Simulation summary

SrInSn in P63mc by PBEsol => resistivity at 300 K of a square wire 8 nm wide 54.8 μΩ cm
Cl2HfN2Ti, freestanding sheet by PBE => calculated smallest direct gap 1.931 eV